{"compound": "tetragonal CuHgTe2", "space_group": "I-42d", "method": "r2SCAN+rVV10", "total spin moment [μB/formula unit]": 0.00}